Calculated properties

Cu4MgGe in F-43m was studied in r2SCAN, where its calculated VBM–CBM gap equals 0.00 eV.

H in an interstitial position in Nb3TaLi4O12 in R3 was studied in HSE06, where its 0–0 transition energy for hole capture starting from charge state 0 equals 4.27 eV, its Franck–Condon relaxation energy on hole trapping by the 0 charge state equals 0.50 eV, its average phonon energy ⟨ħω⟩ for hole trapping at a defect of charge 0 equals 65 meV, its Huang–Rhys factor S (lower bound, hole capture, q = 0) equals 7.7, its classical activation barrier to radiationless hole capture at a centre of charge 0 equals 7.18 eV and its PL peak position for radiative hole capture by the 0 charge state equals 3.78 eV.

Ni5Mg4Sb4 in R3m was studied in r2SCAN+rVV10, where its net spin moment equals 0.00 Bohr magnetons per atom.

Within r2SCAN, CoCaN in P4/mmm is found to have a shortest Co–N bond length of 1.76 Å and a shortest Ca–N bond length of 2.53 Å.